DD-RSH-CAM run on ordered Sr0.2Ca0.8O (space group C2/m, monoclinic), Li substituting for Sr (Li_{Sr}) (remark: further charges may be stable) finished: transition level above valence band (0/-1) = 1.83 eV, transition level below conduction band (0/-1) = 5.02 eV
r²SCAN run on Sr2ScPaO6 (space group P21/c, monoclinic) finished: distance to the next valence band = 0.00 eV
r²SCAN run on Ba2ZnGa3Ge4 (space group P-4m2, tetragonal) finished: states at the Fermi level = 0.22 per eV per atom
r²SCAN run on Ba5In4 (space group C2/m, monoclinic) finished: volume = 41.5 Å³ per atom
HSE run on beta-strontium orthosilicate finished: complexity factor of the electrons in HSE06 = 1, electron mass in HSE06, in the lightest direction = 0.40 mₑ, electron mass in HSE06, in the heaviest direction = 0.47 mₑ, least vertical distance from the electrons' band to the next, near its edge, in HSE06 = 1.06 eV, assured complexity factor of the electrons in HSE06 = 1, assured density-of-states mass of the electrons in HSE06 = 0.43 mₑ
HSE run on AuSnSb2 (space group Cmmm, orthorhombic) finished: volume = 25.6 Å³ per atom
HSE run on Al5PAs3Sb (space group R3m, rhombohedral) finished: theoretical band gap = 1.04 eV
r²SCAN run on Ce3Zn11 (space group Immm, orthorhombic) finished: magnetisation = 0.16 T
r²SCAN run on YCoIrB2 (space group I-4m2, tetragonal) finished: shear modulus = 107 GPa, Young's modulus = 256 GPa, Poisson ratio = 0.20, density = 9.26 g/cm³, hydrostatic bulk modulus = 135 GPa, universal anisotropy index = 0.53
r²SCAN run on Nb2Mo3O14 (space group Pmn21), neutral O vacancy finished: change of the net moment by a vacancy = 0.00 μB
r2SCAN+DMFT at 600 K with a fixed double counting, paramagnetic run on Mn4Ir2H11 (space group P1, triclinic), double counting: fixed, bands: r2scan, kelvin: 600 finished: paramagnet's gap by DMFT = 0.0 eV, paramagnet's largest lasting local moment along one axis by DMFT = 4.14 μB, largest instantaneous local moment along one axis by DMFT = 4.21 μB
r²SCAN run on Ti6Sn5 (space group P63/mmc) finished: reflectance (450 nm) = 45 %, reflectance (550 nm) = 45 %, reflectance (633 nm) = 49 %, reflectance (650 nm) = 49 %
r²SCAN run on Sr3Au4Zn7 (space group C2/m) finished: formation energy = -0.47 eV per atom
r2SCAN+rVV10 run on tetragonal Ga2AsP(100) [zincblende (110)] covered by tetragonal Pb2ZrTiO6(110) [perovskite (100)] finished: work of separation = 0.91 J/m², shortest distance across = 1.89 Å, interface dipole = -1.74 eV
r2SCAN+U shifted to the HSE06 gap run on CeMoO4Br (space group Pc, monoclinic) finished: refractive index at 589 nm (along c) = 2.14, refractive index at 589 nm (along b) = 2.19, refractive index at 589 nm (along a) = 2.20
HSE run on Sr2BiSb2 (space group Immm, orthorhombic) finished: lowest optical phonon at the zone centre (negative if imaginary) = 49.44 cm⁻¹